DFT results

r2SCAN with spin–orbit coupling run on AlPSe4 (space group P-42c), electron carriers finished: Seebeck coefficient at 600 K and a carrier concentration of 1e+18 cm⁻³ = -566 μV K⁻¹, Seebeck coefficient at 600 K and a carrier concentration of 1e+19 cm⁻³ = -368 μV K⁻¹, Seebeck coefficient at 600 K and a carrier concentration of 1e+20 cm⁻³ = -182 μV K⁻¹
DFT (r2SCAN) run on GaRhTaO6 (space group P42nm) finished: 5d-projected electron count per Ta site in the occupied bands = 2.3, mean energy of the filled tantalum 5d states measured from the valence band edge = -4.80 eV, 2p-projected electron count per O site in the occupied bands = 4.9, mean energy of the filled oxygen 2p states measured from the valence band edge = -3.67 eV
DFT (LDA) run on NbRuIrCo (space group Pmmm) (remark: without LO-TO splitting) finished: ω_max(Γ) = 221 cm⁻¹
r2SCAN+rVV10 run on cubic LaCd(110)/orthorhombic perovskite LaCrO3(100) junction finished: minimum atom–atom distance between film and substrate = 2.42 Å, interfacial dipole energy = 0.29 eV